Within r2SCAN+rVV10, CuAu(101) on a MgO(110) substrate (remark: this method failed a lab check: a work of adhesion's change between two substrates) is found to have a work of separation W_sep of 1.36 J/m2, a Wad (capped at 2γ_metal) of 1.36 J/m2 and a Young's contact angle of 92 degrees.
Cd(0001) on a B-terminated ScB2(0001) substrate was studied in r2SCAN+rVV10, where its work of separation W_sep equals 2.17 J/m2, its Wad (capped at 2γ_metal) equals 0.92 J/m2, its Young's contact angle equals 0 degrees and its interface distance d_int equals 2.26 Å.
P63/mmc AgAlO2(10-10) on Pm-3m SrZrO3(100), fit 2 was studied in r2SCAN+rVV10, where its work of separation W_sep equals 0.916 J/m2, its shortest interfacial contact distance equals 2.22 Å and its dipole potential step across the interface equals 0.307 eV.
trigonal PtTe2(0001) on top of tetragonal BaSe3(101) was studied in r2SCAN+rVV10 (remark: this method failed a lab check: work of separation), where its work of separation W_sep equals 0.43 J/m2.
Within r2SCAN+rVV10, cubic K(110) on top of cubic TaN(100) is found to have a work of separation W_sep of 0.557 J/m2, a shortest interfacial contact distance of 2.84 Å and a Φ(film) − Φ(substrate) of -0.653 eV.
Within r2SCAN+rVV10, Cmcm TiSi2(010) on Fm-3m RbF(100) (remark: this method failed a lab check: work of separation) is found to have a work of separation W_sep of 0.440 J/m2.
Within r2SCAN+rVV10, cubic Co2FeAl(100) on top of orthorhombic CuTe(001) is found to have a work of separation W_sep of 1.71 J/m2, a shortest interfacial contact distance of 2.42 Å and a Φ(film) − Φ(substrate) of -0.49 eV.
Within r2SCAN+rVV10, orthorhombic BaBr2(001) on top of cubic BaSnO3(100) is found to have a work of separation W_sep of 0.862 J/m2, a shortest interfacial contact distance of 2.63 Å and a dipole potential step across the interface of 0.164 eV.
Pn-3m Ag2O(110) on P212121 Ag2SiO3(001) was studied in r2SCAN+rVV10, where its work of separation W_sep equals 1.54 J/m2, its shortest interfacial contact distance equals 2.22 Å and its dipole potential step across the interface equals -0.07 eV.
cubic Mo3Si(100) on top of hexagonal Pt2Ge(10-10) was studied in r2SCAN+rVV10, where its work of separation W_sep equals 4.69 J/m2, its shortest interfacial contact distance equals 2.39 Å and its Φ(film) − Φ(substrate) equals -0.97 eV.
Within r2SCAN+rVV10, Cr(110) on YPO4(100) (zircon structure) (remark: this method failed a lab check: a work of adhesion's change between two substrates) is found to have a work of separation W_sep of 1.16 J/m2, a Wad (capped at 2γ_metal) of 1.16 J/m2 and a Young's contact angle of 129 degrees.
Within r2SCAN+rVV10, orthorhombic CaSnO3(001) on top of tetragonal AlGaAs2(100) [zincblende (110)] is found to have a work of separation W_sep of 2.03 J/m2, a shortest interfacial contact distance of 1.84 Å and a dipole potential step across the interface of -1.01 eV.
Within r2SCAN+rVV10, orthorhombic Rb2S5(001) on top of cubic Si(110) is found to have a work of separation W_sep of 1.16 J/m2, a shortest interfacial contact distance of 2.15 Å and a dipole potential step across the interface of -1.83 eV.
cubic V(110) on top of cubic Y2O3(110) was studied in r2SCAN+rVV10 (remark: this method failed a lab check: work of separation), where its work of separation W_sep equals 1.73 J/m2.
tetragonal TiAl3(101) on top of orthorhombic InSbS3(001) was studied in r2SCAN+rVV10 (remark: this method failed a lab check: work of separation), where its work of separation W_sep equals 2.19 J/m2.
hexagonal YCu5(10-10) on top of HfO2(010) [Pbca] was studied in r2SCAN+rVV10 (remark: this method failed a lab check: work of separation), where its work of separation W_sep equals 1.92 J/m2.